Simulation summary

Within revTPSS, NbGe<sub>2</sub> (niobium digermanide) [P6<sub>2</sub>22] is found to have a magnetic moment of 0.00 μB/formula unit.
Sr<sub>5</sub>GeAs<sub>2</sub> [Cmcm] was studied in DFT (r2SCAN), where its magnetic moment equals 0.00 μB/formula unit.
PdGdMg<sub>2</sub> [I4/mmm] was studied in DFT (r2SCAN), where its magnetic moment equals 0.00 μB/formula unit.
Ni<sub>5</sub>Pt<sub>6</sub>Mn [Immm] was studied in N12 (remark: another spin order may be lower), where its magnetic moment equals 8.01 μB/formula unit.
Within WC, ZnAuMn<sub>2</sub> [P4/mmm] is found to have a magnetic moment of 0.00 μB/formula unit.
Within DFT (r2SCAN), Pt<sub>2</sub>Ni<sub>2</sub>FeTh [Cmmm] is found to have a magnetic moment of 3.71 μB/formula unit.
Within r2SCAN+rVV10, YHoLi<sub>2</sub>Te<sub>4</sub> [P2/m] (remark: 4f moments left out) is found to have a magnetic moment of 0.00 μB/formula unit.
Within DFT (r2SCAN), Sr<sub>2</sub>ClF<sub>3</sub> [P-3m1] is found to have a magnetic moment of 0.00 μB/formula unit.
ScRhH [Pmma] was studied in DFT (r2SCAN), where its magnetic moment equals 0.00 μB/formula unit.
Within DFT (PBEsol), PtCo<sub>2</sub>Fe [Pmmm] (remark: another spin order may be lower) is found to have a magnetic moment of 6.35 μB/formula unit.
Within DFT (PBE), MoReSe<sub>4</sub> [P-6m2] is found to have a magnetic moment of 0.31 μB/formula unit.
Within r2SCAN+rVV10, AlCu<sub>5</sub>O<sub>3</sub>S [Pca2<sub>1</sub>] is found to have a magnetic moment of 0.00 μB/formula unit.
Within PBEsol+SOC, Heusler Co<sub>2</sub>FeGe is found to have a magnetic moment of 5.37 μB/formula unit.
β-oxovanadium(V) phosphate was studied in r2SCAN+rVV10, where its magnetic moment equals 0.00 μB/formula unit.
Within r2SCAN+U, Cs2VO3 [Cmcm] is found to have a magnetic moment of 0.00 μB/formula unit.
Within DFT (r2SCAN), Y3IrPd2Tl3 [P-6] is found to have a magnetic moment of 0.00 μB/formula unit.
Within r2SCAN+rVV10, NbSc<sub>2</sub>LaS<sub>6</sub> [R-3m] is found to have a magnetic moment of 0.00 μB/formula unit.
Tb<sub>2</sub>Ba<sub>3</sub>O<sub>5</sub>I<sub>2</sub> [P4<sub>2</sub>/mnm] was studied in r2SCAN+rVV10 (remark: 4f moments left out), where its magnetic moment equals 0.00 μB/formula unit.
B-Nb2O5 [C2/c] was studied in DFT (r2SCAN), where its magnetic moment equals 0.00 μB/formula unit.
L12 NiPt<sub>3</sub> was studied in DFT (r2SCAN) (remark: doubtful; other calculations of this phase find no net moment), where its magnetic moment equals 1.79 μB/formula unit.
Ti<sub>12</sub>Zn<sub>5</sub>MgO<sub>30</sub> [P1] was studied in DFT (r2SCAN), where its magnetic moment equals 0.00 μB/formula unit.
Within DFT (r2SCAN), BaN<sub>3</sub>I [I4/mmm] is found to have a magnetic moment of 0.00 μB/formula unit.
Mo5As4 [I4/m] was studied in DFT (r2SCAN), where its magnetic moment equals 0.00 μB/formula unit.
Within DFT (PBE), NiAs-type chromium(II) telluride is found to have a magnetic moment of 3.84 μB/formula unit.